monoclinic N3RuW2 (space group Cm, #8), cell parameters taken from TiW2N3
functional: rSCAN
DOS within ~0.2 eV of E_F: 0.426 states/eV per atom

orthorhombic Ga2Te2Y7 (space group Imm2, #44)
functional: r2SCAN
formation energy per atom: -0.89 eV/atom